| compound | symmetry | method | remark | result |
|---|---|---|---|---|
| In$_{5}$GaSb$_{6}$ | P31m, No. 157 | DFT-r2SCAN | - | volume of the conventional unit cell 408.9 Å³; number of formula units Z 1; volume per atom 34.07 Å³ |
| Sr8SnPbO12 | R-3 | PET-MAD-S 1.6+D3(BJ) (machine-learned potential) | - | volume of the conventional unit cell (hexagonal axes, Z = 3) 1028 Å³ |
| TiAlN$_{2}$ | P3m1, No. 156 | PET-OMat-S (machine-learned potential) | - | volume of the conventional unit cell (4 atoms) 46.14 Å³ |
| Mn8N | Fm-3m | DFT-PBEsol | doubtful | volume of the conventional unit cell (36 atoms) 363.1 Å³; volume per atom 10.09 Å³ |